With r²SCAN, we obtain for Mn3CoNi12 (P4/mmm) a Fermi-level DOS projected onto Mn 3d orbitals (per eV per Mn atom) of 0.16, a Fermi-level DOS projected onto Co 3d orbitals (per eV per Co atom) of 1.75 and a Fermi-level DOS projected onto Ni 3d orbitals (per eV per Ni atom) of 0.53.
Calculations on GdSn3 (Pm-3m) with r²SCAN yield a Fermi-level DOS projected onto Gd 5d orbitals (per eV per Gd atom) of 0.51, a Fermi-level DOS projected onto Gd 4f orbitals (per eV per Gd atom) of 0.16, a Fermi-level DOS projected onto Sn 5s orbitals (per eV per Sn atom) of 0.099 and a Fermi-level DOS projected onto Sn 5p orbitals (per eV per Sn atom) of 0.41.
Calculations on Y4AgGa12 (Im-3m) with r²SCAN yield a Fermi-level DOS projected onto Y 4d orbitals (per eV per Y atom) of 0.46, a Fermi-level DOS projected onto Ag 4d orbitals (per eV per Ag atom) of 0.072, a Fermi-level DOS projected onto Ga 4s orbitals (per eV per Ga atom) of 0.079 and a Fermi-level DOS projected onto Ga 4p orbitals (per eV per Ga atom) of 0.22.
Calculations on Ca4LaPd2 (P21/m) with r²SCAN yield a Fermi-level DOS projected onto Ca 3d orbitals (per eV per Ca atom) of 0.56, a Fermi-level DOS projected onto La 5d orbitals (per eV per La atom) of 1.65, a Fermi-level DOS projected onto La 4f orbitals (per eV per La atom) of 0.12 and a Fermi-level DOS projected onto Pd 4d orbitals (per eV per Pd atom) of 0.12.